Simulation summary

DFT-PBEsol predicts that BiGaAlAs3 [C2221] has a density of states within about 0.4 eV of the Fermi level of 0.228 states/eV per atom.

DFT-PBEsol predicts that Mo-site Mg (6-fold site) in Mo3B2 [P4/mbm] (Mg doping level: 16.7%) has a density of states within about 0.4 eV of the Fermi level of 0.347 states/eV per atom.

DFT (LDA) gives In2NSb [P3m1] (same cell size and shape as In2NAs) a density of states within about 0.4 eV of the Fermi level of 0.284 states/eV per atom.

DFT-PBEsol gives Sr2CaCoS6 [P21/c] (nonmagnetic calculation) a density of states within about 0.4 eV of the Fermi level of 0.750 states/eV per atom.

DFT-r2SCAN gives CuNiZn2Ge [P2/c] (2:2 superlattice) a density of states within about 0.4 eV of the Fermi level of 0.254 states/eV per atom.

DFT-r2SCAN predicts that Nb3Mo5CN7 [Pm] has a density of states within about 0.4 eV of the Fermi level of 0.287 states/eV per atom.

DFT-PBEsol predicts that a neutral vacancy on the Y sublattice in Sr3Mg4Y [P4/mmm] (32-atom host supercell) has a density of states within about 0.4 eV of the Fermi level of 0.925 states/eV per atom.

DFT (LDA) predicts that Si3C2Sn [P3m1] (+1.5% biaxial strain parallel to (0001), zero out-of-plane strain) has a density of states within about 0.4 eV of the Fermi level of 0.119 states/eV per atom.

DFT-PBEsol gives Ga5AlN3P3 [P3m1] (same cell size and shape as Ga5AlN3As3) a density of states within about 0.4 eV of the Fermi level of 0.084 states/eV per atom.

DFT (LDA) predicts that ZrTi4Pt3Si8 [Pm] has a density of states within about 0.4 eV of the Fermi level of 0.542 states/eV per atom.

PBEsol+D3(BJ) gives In3Sn2GeSb3 [R3] a density of states within about 0.4 eV of the Fermi level of 0.370 states/eV per atom and an energy of mixing from InSnSb and InGeSb in the P3m1 structure of 6.508 meV/atom.

rev-vdW-DF2 predicts that Pd7Au [Fm-3m] has a density of states within about 0.4 eV of the Fermi level of 1.528 states/eV per atom.